Simulation summary

Task: estimate the r2SCAN+rVV10 result for mullite-type Bi2Ga4O9.
Answer: total magnetic moment per atom 0.0 μB per atom

Task: estimate the DFT (r2SCAN) result for Sr3Ga2SnSi (Imm2) (remark: metallic, and in good metals electrons carry most of the heat).
Answer: bulk modulus divided by modulus of rigidity 1.35, compressional wave velocity 4.38 km/s, shear-wave speed cs 2.67 km/s, mean acoustic wave velocity 2.95 km/s, θ_Debye 286 K and lower limit of lattice thermal conductivity 0.57 W/m·K

Q: What does r2SCAN+U give for monoclinic BaFe(PO4)2 (C2/m, No. 12)?
A: The shear modulus μ is 36 GPa and the elastic modulus is 89 GPa.

Q: What does DFT (r2SCAN) give for orthorhombic TaVAl (Amm2, No. 38)?
A: The average volume per atom is 15 Å^3/atom.

Q: What does r2SCAN+DMFT at 600 K with a fixed double counting give for GaCr2VN2 (P-6m2) (double counting: fixed, bands: r2scan, kelvin: 600)?
A: The magnetic-ion character at the poorer band edge in DMFT, set to 0 if gapless or if a wide band determines the gap is 0.00 %.

Q: What does DFT (r2SCAN) give for cubic Yb2CrH6 (Fm-3m, No. 225)?
A: The E_form is -0.5 eV atom⁻¹.

Q: What does rev-vdW-DF2 give for a neutral Zr vacancy (next to 2 Ge and 4 Si) in Zr3GeSi (C2/m) (30-atom cell, from the pure elements) (remark: doubtful: it includes the strain energy of another functional's geometry)?
A: The formation energy E_f is 3.9 eV.

Q: What does DFT (r2SCAN) give for tetragonal ScW2Tc3 (P4/mmm, No. 123)?
A: The mean Bader atomic volume of scandium is 10.1 Å3, the mean Bader atomic volume of tungsten is 14.9 Å3 and the mean Bader atomic volume of technetium is 18.1 Å3.

Task: estimate the DFT (r2SCAN) result for orthorhombic Ca3C3Br2 (Cmcm, No. 63).
Answer: E above hull 0.0 meV per atom, cohesive energy (E_coh) 5.03 eV atom⁻¹ and crystal density 3.29 g/cm^3

Q: What does DFT (r2SCAN) give for tetragonal Ta3Mo3N4 (P4mm, No. 99)?
A: The electronic density of states N(EF) with SO coupling is 0.30 per eV per atom.

Task: estimate the r2SCAN+rVV10, for the best-conducting or the mean polarisation result for Ta2Te (P4/nmm) (remark: above a zero of ε1 at 0.69 eV that is too damped to count).
Answer: lowest plasmon energy (best-conducting or mean polarization) 20.66 eV

Q: What does r2SCAN+rVV10 give for tetragonal BaAg2Te2 (I4/mmm, No. 139)?
A: The E above hull is 29 meV per atom, the cohesive energy (E_coh) is 3.60 eV atom⁻¹, the crystal density is 7.02 g/cm^3 and the SOC-corrected formation energy is -0.881 eV atom⁻¹.

Task: estimate the DFT (r2SCAN) result for rhombohedral FeCo4Ga3 (R-3m, No. 166).
Answer: average volume per atom 12 Å^3/atom

Task: estimate the DFT (r2SCAN) result for Ir2Cd3H12 (P1).
Answer: electron band mass 0.79 mₑ

Task: estimate the r2SCAN+rVV10 result for tetragonal Cs4AuSF (I4mm, No. 107).
Answer: Cs–F nearest-neighbor distance 2.78 Å, Cs–S nearest-neighbor distance 3.38 Å and Cs–Au nearest-neighbor distance 3.53 Å

Task: estimate the PBE0 result for Ge on La's site next to interstitial O in hexagonal La2O3 (P-3m1) (remark: the host may rearrange around Ge_La–O_i(-3)).
Answer: (-/3-) thermodynamic transition level above the valence band edge 4.08 eV

Task: estimate the DFT (r2SCAN) result for tetragonal ZrPt9Sn2 (P4/mmm, No. 123).
Answer: density of electronic states at εF 0.27 per eV per atom

Task: estimate the r2SCAN+rVV10 with HSE06 band edges result for CuGaSe2 (110) [I-42d] covered by CdTe (110) [F-43m].
Answer: valence band step from CuGaSe2 to CdTe -0.24 eV and conduction band step from CuGaSe2 to CdTe -0.31 eV

Q: What does DFT-PBE give for calcite calcium carbonate (R-3c, No. 167)?
A: The isotropic modulus of rigidity is 31.7 GPa, the Young's modulus (isotropic average) is 83.1 GPa, the isotropic Poisson's ratio is 0.312, the single-crystal elastic constant C11 is 144 GPa, the single-crystal elastic constant C12 is 56.8 GPa and the single-crystal elastic constant C13 is 51.6 GPa.
Measurements on CaCO3 (R-3c) find a shear modulus of 31.8 GPa, a Young's modulus of 88.3 GPa (polycrystal, compacted powder, extrapolated to zero porosity, four-point beam bending), a Poisson's ratio of 0.31 (calcite), a C11 of 148.06 GPa (calcite, single crystal, 300 K), a C12 of 55.78 GPa (calcite, single crystal, 300 K) and a C13 of 51.1 GPa (calcite).

Task: estimate the r2SCAN+rVV10 result for monoclinic CuTe2Cl (P21/c, No. 14).
Answer: number of 3d electrons per copper atom in filled states 9.8, occupied Cu 3d band centre relative to the VBM -1.54 eV, number of 5s electrons per tellurium atom in filled states 1.9, occupied Te 5s band centre relative to the VBM -11.44 eV, number of 5p electrons per tellurium atom in filled states 4.0 and occupied Te 5p band centre relative to the VBM -3.17 eV

Task: estimate the DFT (r2SCAN) result for Mg14AlSn (Amm2).
Answer: CIELAB lightness L* 95, colour parameter a* 0.00, b* value 0.00 and colour coordinate C* (CIELAB) 0.00

Task: estimate the DFT (r2SCAN) result for orthorhombic CeNiGa (Pnma, No. 62).
Answer: Ni–Ga nearest-neighbor distance 2.42 Å and Ce–Ni nearest-neighbor distance 2.81 Å

Task: estimate the DFT (r2SCAN) result for A15 chromium metal.
Answer: density of electronic states at εF 0.46 per eV per atom

Task: estimate the r2SCAN+rVV10 result for a neutral Mo-on-Te antisite in W3MoSe6Te2 (Imm2) (24-atom cell).
Answer: cell spin magnetic moment 2 Bohr magnetons and largest on-site spin moment 1.640 Bohr magnetons

Task: estimate the DFT (r2SCAN) result for orthorhombic Cu4Au3Zn4 (Immm, No. 71).
Answer: average volume per atom 14 Å^3/atom

Q: What does r2SCAN+rVV10 give for tetragonal Sr2NiO3Br (P4/nmm, No. 129)?
A: The D(E) averaged from about 0.4 eV below to about 0.4 eV above EF is 0.260 states/eV per atom, the spin polarisation near the Fermi level is 54.96 % and the largest on-site spin moment is 0.931 Bohr magnetons.

Task: estimate the r2SCAN+rVV10 and r2SCAN result for cubic LaPdBi (F-43m, No. 216).
Answer: max. longitudinal piezo coefficient e 0.21 C/m2, longitudinal d_max 3.4 pC/N, largest shear piezoelectric strain coefficient 5.9 pC/N, absolute value of the hydrostatic piezoelectric charge coefficient 0.0 pC/N, maximum longitudinal piezoelectric voltage coefficient g33* 18.0 mV m/N and highest thickness coupling coefficient k_t² 0.2 %

Q: What does r2SCAN + spin-orbit coupling give for electrons in NaLiY2F8 (Cmcm)?
A: The S (300 K, doping 1e+18 cm⁻³) is -439 μV K⁻¹, the S (300 K, doping 1e+19 cm⁻³) is -246 μV K⁻¹, the S (300 K, doping 1e+20 cm⁻³) is -87 μV K⁻¹ and the S (300 K, doping 1e+21 cm⁻³) is -17 μV K⁻¹.

Q: What does HSE06+D3(BJ) give for orthorhombic AgS2TaO7 (Cmcm, No. 63) (biaxially strained by -1.6% in the (100) plane)?
A: The calculated Eg is 3.5 eV.

Q: What does LAK give for B2 NiMn (Pm-3m) (+4.5% uniaxial strain along [001])?
A: The D(E) averaged from about 0.2 eV below to about 0.2 eV above EF is 0.396 states/eV per atom, the mean carrier speed at the Fermi energy is 4.895 10⁵ m/s, the spin polarisation near the Fermi level is -24.05 %, the largest on-site spin moment is 3.907 Bohr magnetons, the elastic strain energy is 10.19 meV per atom and the uniaxial tensile stress (negative in compression) is 4.575 GPa.

Q: What does DFT (r2SCAN) give for orthorhombic Na2InI3 (Immm, No. 71)?
A: The crystal density is 4.038 g/cm^3, the mean nearest-neighbour (NN) spacing is 3.245 Å, the cell length a is 4.646 Å, the length of lattice vector b is 6.734 Å, the cell parameter along the c axis is 14.23 Å and the mean distance between the indium site and the 6 closest atoms is 3.431 Å.

Q: What does DFT (r2SCAN) give for Co2Ir3 (R-3m) (remark: metallic, and in good metals electrons carry most of the heat)?
A: The bulk modulus divided by modulus of rigidity is 1.71, the compressional wave velocity is 5.50 km/s, the shear-wave speed cs is 3.16 km/s, the mean acoustic wave velocity is 3.50 km/s, the θ_Debye is 443 K and the lower limit of lattice thermal conductivity is 1.2 W/m·K.